r2SCAN + SOC predicts that holes in the valence band of CBTS (No. 5) (remark: The undoped crystal's own electrons and holes change the coefficient by 10 μV/K or more up to 10¹⁸ per cm³ at 900 K, and the second set's often at heavier doping and lower temperature too. Those values hang on the gap, and on giving electrons and holes the same relaxation time. r2SCAN usually makes a gap too narrow. HSE06 gives these bands a gap of 2.13 eV) has a S (900 K, doping 1e+18 cm⁻³) of 726 uV/K, a S (900 K, doping 1e+19 cm⁻³) of 590 uV/K, a S (900 K, doping 1e+20 cm⁻³) of 392 uV/K and a S (900 K, doping 1e+21 cm⁻³) of 196 uV/K.